Computed values

formula, symmetry, system, method, remark, result
barium tetrafluoroborate, C2/m, point defect F_{i}, r2SCAN with HSE06 band edges, -, (+1/0) charge transition level above the VBM 1.61 eV; (+1/0) charge transition level below the CBM 9.01 eV; (0/-1) charge transition level above the VBM 3.19 eV; (0/-1) charge transition level below the CBM 7.43 eV
RhNi2Ag3, P4/mmm, on the lattice of RhNi2Zn3, DFT (PBEsol), without LO-TO splitting, ω_max(Γ) 307 cm-1